orthorhombic YBiSn2O7 in Imma, electron transport | HSE06+SOC | largest ratio of power factor to scattering time at 300 K: 3.9 ×10¹⁰ W/(m K² s) | largest ratio of power factor to scattering time at 600 K: 10 ×10¹⁰ W/(m K² s) | largest ratio of power factor to scattering time at 900 K: 16 ×10¹⁰ W/(m K² s)
CrZrTiO6 in P42nm | r2SCAN+U | calculated band-gap energy: 0.5 eV